{"formula": "Ru2Zn6Ge", "sg": "No. 12", "case": "99Ru Mössbauer spectrum", "xc": "r2SCAN meta-GGA", "Ru IS vs. Ru metal [mm/s]": -0.65, "electric quadrupole interaction parameter eQV_zz for ruthenium [mm/s]": 0.37, "principal component of the electric field gradient at the ruthenium site [×10²¹ V/m²]": 4.81, "(Vxx − Vyy)/Vzz at the Ru site": 0.91}
{"formula": "TiF4", "sg": "No. 1", "case": "(1 2 1)-oriented surface", "xc": "r2SCAN+U+rVV10", "remark": "may be polar", "surface energy γ [J/m2]": 0.32}
{"formula": "TiGeO4", "sg": "No. 119", "case": "+2.4% (001) biaxial strain", "xc": "DFT (PBEsol)", "remark": "doubtful", "lattice thermal conductivity perpendicular to the c axis at 300 K [W m⁻¹ K⁻¹]": 17.88, "κl,avg (300 K, no isotope scattering) [W m⁻¹ K⁻¹]": 16.96}
{"formula": "C10H8I2N2O2Pb", "sg": "No. 15", "xc": "r2SCAN+rVV10", "Pugh ratio (K/G)": 2.51, "longitudinal wave velocity [km s⁻¹]": 2.53, "sound velocity vT (shear mode) [km s⁻¹]": 1.29, "mean sound velocity vm [km s⁻¹]": 1.45, "Debye temperature TD [K]": 180, "glass limit of κ_lat [W m⁻¹ K⁻¹]": 0.50}
{"formula": "BaYAuSe2S", "sg": "No. 63", "xc": "r2SCAN+rVV10", "electron mass parallel to the a-axis [mₑ]": 0.46, "electron effective mass me* along the c direction [mₑ]": 1.1, "me* along b [mₑ]": 1.2}
{"formula": "TaNbBiO7F", "sg": "No. 38", "xc": "DFT (PBEsol)", "density of electronic states g(E) within roughly 0.4 eV on either side of the Fermi level [states/eV per atom]": 0.125}
{"formula": "PdB2O4", "sg": "No. 122", "case": "vacancy on the oxygen sublattice (V_O), 8d: 0.25, 0.25, 0.12", "xc": "DD-RSH-CAM", "remark": "further charges may be stable", "(2+/1+) thermodynamic transition level above the valence band edge [eV]": 1.58, "(2+/1+) thermodynamic transition level below the conduction band edge [eV]": 3.26, "(1+/0) thermodynamic transition level above the valence band edge [eV]": 4.50, "(1+/0) thermodynamic transition level below the conduction band edge [eV]": 0.34}
{"formula": "zinc-blende GaAs", "sg": "F-43m", "case": "H on As's site", "xc": "r2SCAN with HSE06 band edges", "(2+/0) thermodynamic transition level above the valence band edge [eV]": 0.44, "(2+/0) thermodynamic transition level below the conduction band edge [eV]": 0.91, "(0/2-) thermodynamic transition level above the valence band edge [eV]": 0.99, "(0/2-) thermodynamic transition level below the conduction band edge [eV]": 0.36}
{"formula": "Hf3Zn2Sn", "sg": "No. 123", "xc": "optB88-vdW", "density of electronic states g(E) within roughly 0.2 eV on either side of the Fermi level [states/eV per atom]": 0.744}
{"formula": "Cs4ZrO4", "sg": "P21/c", "xc": "r2SCAN+rVV10", "average Bader charge of Cs [e]": 0.80, "average Bader charge of Zr [e]": 2.39, "average Bader charge of O [e]": -1.40}
{"formula": "Cs2KInBr6", "sg": "No. 14", "xc": "r2SCAN+rVV10", "distance to the convex hull [meV per atom]": 17, "cohesive energy per atom [eV/atom]": 3.06, "density ρ [g/cm3]": 4.02}
{"formula": "LiCaMgSiN3", "sg": "C2/m", "case": "at 600 K", "xc": "r2SCAN meta-GGA", "a-axis lattice thermal conductivity of a single 100 nm grain [W m⁻¹ K⁻¹]": 3.1, "lattice thermal conductivity along the b axis within a single 100 nm grain [W m⁻¹ K⁻¹]": 2.6, "single-grain lattice thermal conductivity κl (c axis, 100 nm grain) [W m⁻¹ K⁻¹]": 3.0}
{"formula": "Ba2Ir3O9", "sg": "No. 197", "xc": "r2SCAN meta-GGA", "electronic density of states N(EF) with SO coupling [per eV per atom]": 0.49}
{"formula": "LaC2", "sg": "No. 15", "xc": "r2SCAN meta-GGA", "DOS(EF) [per eV per atom]": 0.28}
{"formula": "GdY2Mg3Pd2Ag", "sg": "No. 38", "xc": "r2SCAN meta-GGA", "principal component of the electric field gradient at the palladium site [×10²¹ V/m²]": 8.62, "(Vxx − Vyy)/Vzz at the Pd site": 0.25, "magnitude of the Pd quadrupole coupling constant [MHz]": 138, "highest Pd NQR frequency [MHz]": 40.8, "principal component of the electric field gradient at the silver site [×10²¹ V/m²]": 2.43, "(Vxx − Vyy)/Vzz at the Ag site": 0.18}
{"formula": "Ta6VAl", "sg": "Pm-3", "xc": "r2SCAN meta-GGA", "principal component of the electric field gradient at the tantalum site [×10²¹ V/m²]": 28.4, "(Vxx − Vyy)/Vzz at the Ta site": 0.71, "magnitude of the Ta quadrupole coupling constant [MHz]": 2179, "highest Ta NQR frequency [MHz]": 442, "principal component of the electric field gradient at the vanadium site [×10²¹ V/m²]": 0.00, "principal component of the electric field gradient at the aluminum site [×10²¹ V/m²]": 0.00}
{"formula": "Mg8Ag2Sn", "sg": "No. 44", "xc": "r2SCAN meta-GGA", "450 nm reflectance [%]": 77, "550 nm reflectance [%]": 76, "633 nm reflectance [%]": 74, "650 nm reflectance [%]": 74}
{"formula": "Cd2OS", "sg": "No. 36", "case": "electrons in the conduction band", "xc": "HSE06+SOC", "maximum S²σ/τ at 300 K [×10¹⁰ W/(m K² s)]": 1.6, "maximum S²σ/τ at 600 K [×10¹⁰ W/(m K² s)]": 4.3, "maximum S²σ/τ at 900 K [×10¹⁰ W/(m K² s)]": 7.8}
{"formula": "ScCuSe2", "sg": "No. 156", "case": "(11-20)-oriented surface, film 11.7 angstroms in thickness", "xc": "HISS", "calculated lowest direct bandgap [eV]": 2.476}
{"formula": "Zr3NbGa2C2", "sg": "No. 156", "case": "fixed Zr3NbAl2C2 cell", "xc": "r2SCAN meta-GGA", "density of electronic states g(E) within roughly 0.2 eV on either side of the Fermi level [states/eV per atom]": 0.343}
{"formula": "scheelite-type YVO4", "case": "electrons in the conduction band", "xc": "r2SCAN+SOC", "Seebeck coefficient S at T = 600 K and doping concentration 1e+18 cm⁻³ [uV/K]": -820, "Seebeck coefficient S at T = 600 K and doping concentration 1e+19 cm⁻³ [uV/K]": -622, "Seebeck coefficient S at T = 600 K and doping concentration 1e+20 cm⁻³ [uV/K]": -424, "Seebeck coefficient S at T = 600 K and doping concentration 1e+21 cm⁻³ [uV/K]": -233}
{"formula": "Sr2CaNpN4", "sg": "Fmm2", "xc": "r2SCAN meta-GGA", "average electron effective mass [mₑ]": 4.10}
{"formula": "TiSn", "sg": "I4/mmm", "xc": "DFT (PBEsol)", "density of electronic states g(E) within roughly 0.2 eV on either side of the Fermi level [states/eV per atom]": 0.959, "Fermi velocity averaged over the Fermi surface [10⁵ m/s]": 3.164, "unscreened plasma energy averaged over polarisation directions [eV]": 4.246, "free-carrier plasma energy in the ab plane [eV]": 4.945, "c-axis Drude plasma frequency [eV]": 2.275, "directionally averaged resistivity–mean free path product [10⁻¹⁶ Ω m²]": 12.36}
{"formula": "MnBPO4(OH)2", "sg": "No. 154", "xc": "r2SCAN+U", "net spin moment [μB per atom]": 0.00}
{"formula": "Zr3ZnC", "sg": "No. 221", "xc": "r2SCAN meta-GGA", "ΔHf [eV/atom]": -0.49}
{"formula": "K4Li3Tl2Ga3F18", "sg": "No. 164", "case": "(10-11)-oriented surface", "xc": "r2SCAN meta-GGA", "surface energy γ [J/m2]": 0.40}
{"formula": "BaSr2Al9", "sg": "No. 166", "xc": "r2SCAN meta-GGA", "average Bader charge of Ba [e]": 1.06, "average Bader charge of Sr [e]": 1.22, "average Bader charge of Al [e]": -0.39}
{"formula": "In2CdF4", "sg": "No. 139", "xc": "r2SCAN+rVV10", "directionally averaged hole effective mass (harmonic mean) [mₑ]": 0.564, "VRH shear modulus G [GPa]": 23.86, "modulus of elasticity (Hill average) [GPa]": 60.83, "elastic modulus C11 [GPa]": 82.12, "elastic modulus C12 [GPa]": 53.09}
{"formula": "KNa2LaI6", "sg": "R3", "xc": "r2SCAN+D3(BJ)", "static εr": 6.3}
{"formula": "CaScBO4", "sg": "Pnma", "xc": "PBEsol, at the ground state's structure", "Ce(III) 5d level depth below EC (est.) [eV]": 0.44}
{"formula": "alpha-PtBi2", "case": "(1 0 0)-oriented surface, top layer Bi, then Bi and 2 Pt", "xc": "r2SCAN+rVV10", "WF [eV]": 4.33}
{"formula": "GaAlBr4", "sg": "No. 52", "xc": "r2SCAN+rVV10", "average Bader charge of Ga [e]": 0.71, "average Bader charge of Al [e]": 2.36, "average Bader charge of Br [e]": -0.77}